First-principles data

crystal & symmetry & theory & largest paramagnetic-state d-shell local moment at long times [μB] & largest instantaneous d-shell magnetic moment [μB] & QP mass enhancement \\
\hline
AlCuPtTi & F$\bar{4}$3m, cubic & PBEsol+DMFT & 0.091 & 1.607 & 1.109 \\